Simulation summary

DFT (PBEsol) run on As4 Nb7 (space group C2/m) finished: phonon energy ħω below which 50% of the resistivity ρ(77 K) arises = 15 meV
r2SCAN+rVV10 with HSE06 band edges run on S2 Se4 W3 (space group P-6m2), S-on-W antisite (S_W), Wyck. 2h, x/a = 1/3, y/b = 2/3, z/c = 0.32 (remark: further charges may be stable; The perfect crystal gains by a distortion that a defect or a carrier set off in another calculation, so it is probably unstable at 0 K, and these numbers are for the undistorted form) finished: ZPL (e⁻ capture at q = +1) = 0.87 eV, lattice reorganization energy λ (e⁻ capture, initial q = +1) = 0.09 eV, ⟨ħω⟩ (e⁻ capture, initial q = +1) = 17 meV, lower bound on the Huang–Rhys factor S for electron capture in charge state +1 = 5.0, classical NMP barrier (e⁻ capture, initial charge state +1) = 1.76 eV, emission maximum assuming radiative electron capture by a center of charge +1 = 0.78 eV
r2SCAN meta-GGA run on La1 P1 Pd2 Sb1 (space group P4/nmm), (100) surface, La1 P1 Pd2 Sb1-terminated, with La1 P1 Pd2 Sb1 beneath finished: E_surf = 1.0 J/m²
RS-DDH run on Pb5 Sr1 Te6 (space group C2/m), at 1.5 GPa finished: calculated direct band gap = 1.332 eV
r2SCAN meta-GGA run on MgB (space group Fmmm) finished: 2p-projected local density of states at the Fermi level per eV per boron atom = 0.22
DFT (PBEsol) run on Li1 N1 S1 Th1 (space group R-3m) finished: me* = 0.68 m_e
r2SCAN meta-GGA run on γ-Ag2WO4 (space group Fd-3m) finished: formation energy = -1.4 eV per atom; vs experiment: Ag2WO4 (phase not stated): formation enthalpy -221.2 kcal/mol (298 K)
PET-OMat-S (machine-learned potential) run on ordered Mg₀.₄Cd₀.₂Zn₀.₄Te (space group R3m) finished: stiffness matrix element C44 = 12.40 GPa, Poisson's ratio (Voigt–Reuss–Hill average) = 0.323, longitudinal acoustic velocity (polycrystalline average) = 3.461 km s⁻¹, transverse elastic wave velocity in the polycrystal = 1.770 km s⁻¹, θD from the mean sound velocity = 184.3 K
r2SCAN meta-GGA run on Fe3 Ga1 Rh4 (space group P4/mmm) finished: unscreened Drude plasma energy = 4.56 eV, solar absorptance of an opaque sample = 43 %, visible transmittance T_vis at a film thickness of 10 nm = 16 %, spectral width of the indefinite-permittivity range = 0.00 eV, ⟨ε2^inter⟩ (800–2500 nm) = 22
r2SCAN meta-GGA run on Ag5 Ga3 (space group Immm) finished: g(EF) = 0.21 per eV per atom
r2SCAN+U run on Co4TeO8 (space group P-1) finished: magnetisation μ0M = 0.077 T
r2SCAN meta-GGA run on Ba2 Ca1 N4 W1 (space group Fddd) finished: frequency of the strongest IR mode = 710 cm-1, infrared intensity IIR of the strongest IR-active phonon = 2361 km/mol, total integrated IR intensity = 8427 km/mol, maximum polar-mode LO frequency ωLO = 906 cm-1
r2SCAN meta-GGA run on PtPdNi2Si2 (space group P4mm), -1.6% uniaxial strain along [001] finished: atomic volume = 13 Å³ per atom
r2SCAN meta-GGA run on olivine LiMgAsO₄ finished: formation energy = -2.2 eV per atom
r2SCAN meta-GGA run on Au2GeSb (space group R-3m) finished: principal component of the electric field gradient at the germanium site = 4.35 ×10²¹ V/m², Ge quadrupolar asymmetry parameter ηQ = 0.00, magnitude of e²qQ/h at the Ge site = 20.6 MHz, highest Ge NQR frequency = 3.44 MHz, principal component of the electric field gradient at the antimony site = -3.24 ×10²¹ V/m², Sb quadrupolar asymmetry parameter ηQ = 0.00
HSE06 hybrid DFT run on C-type yttrium sesquioxide, Ge dopant on an Y site paired with an Al dopant on an Y site (Ge_Y–Al_Y) finished: net spin magnetic moment ms at defect charge +2 = 1 μ_B
r2SCAN + spin-orbit coupling run on MgZn7O8 (space group P3m1) finished: intrinsic S at 900 K = -689 μV/K
optB88-vdW run on Ni2 Pt1 Y3 (space group P4/mmm) finished: calculated band gap Eg = 0.0 eV
r2SCAN+U run on O4 V1 Zn2 (space group Imma) finished: Bader volume averaged over Zn sites = 9.6 Å3, Bader volume averaged over V sites = 6.8 Å3, Bader volume averaged over O sites = 12.0 Å3
r2SCAN meta-GGA run on wolframite-type InVO4 (space group P2/c) finished: shortest V–O bond length = 1.73 angstrom, shortest In–O bond length = 2.08 angstrom
HSEsol run on K1 Pr1 S2 (space group R-3m), (11-20) surface, 4.1 Å thick finished: calculated band gap Eg = 3.9 eV
r2SCAN+rVV10 run on GeSe (space group Cmcm) finished: volumetric mass density = 4.80 g/cm³, cohesive energy per atom = 3.59 eV per atom, D(EF) = 0.073 per eV per atom; vs experiment: GeSe (Pnma): cohesive energy 642 kJ/mol (heats of formation); GeSe (orthorhombic, Pnma): density 5.6 g/cm³ (298 K)
r2SCAN meta-GGA run on Sr3In5 (space group Cmcm) finished: 4d-projected local density of states at the Fermi level per eV per strontium atom = 0.26, 5s-projected local density of states at the Fermi level per eV per indium atom = 0.026, 5p-projected local density of states at the Fermi level per eV per indium atom = 0.25
r2SCAN+SOC run on L11 PtCu (space group R-3m) finished: density of states N(E) averaged over approximately EF ± 0.4 eV = 0.501 states/eV per atom
r2SCAN+rVV10 with HSE06 band edges run on Si₃Ge(112) [P-4m2] [diamond structure (110)]/zinc aluminate (110) [Fd-3m] stack finished: valence band offset Ev(film) − Ev(substrate) = 3.55 eV, conduction band offset Ec(film) − Ec(substrate) = -1.66 eV
r2SCAN+rVV10 shifted to the HSE06 gap run on TlBiCl4 (space group C2/c) finished: principal refractive index at 589 nm (axis inclined 12° to c) = 2.03, index of refraction at 27° to the a-axis for a wavelength of 589 nm = 2.09, refractive index n along [010] at λ = 589 nm = 2.15
r2SCAN meta-GGA run on Au4 Mg1 Zr1 (space group C2/m) finished: ρλ product along the least favorable axis = 23.7 ×10⁻¹⁶ Ω m²
r2SCAN meta-GGA run on TaV2Sn (space group P4/mmm) finished: magnitude of e²qQ/h at the V site = 7.63 MHz, highest V NQR frequency = 1.62 MHz, principal component of the electric field gradient at the tin site = 6.10 ×10²¹ V/m², Sn quadrupolar asymmetry parameter ηQ = 0.00
HSE06 hybrid DFT run on ordered Mg₀.₈₇₅Cd₀.₀₆₂₅Zn₀.₀₆₂₅O (space group Pmmm), (100) surface, Mg₆CdZnO₈-terminated, with Mg₈O₈ beneath, from the bulk band edges finished: surface ionisation energy = 4.6 eV
r2SCAN+rVV10 run on ordered GaSb₀.₅P₀.₅ (space group P-4m2) finished: mean energy of the filled antimony 5p states measured from the valence band edge = -2.97 eV, 3p-projected electron count per P site in the occupied bands = 3.7, mean energy of the filled phosphorus 3p states measured from the valence band edge = -3.69 eV
r2SCAN meta-GGA run on La4O4SeS2 (space group Amm2), (013) surface finished: E_surf = 0.8 J/m²
r2SCAN+U run on Ag1 Br6 Ce1 Fr2 (space group Fm-3m) finished: absolute value of the spin moment μS at the Ce site (SOC included) = 1.00 μ_B, total spin mag. moment incl. SO coupling = 0.99 μB per formula unit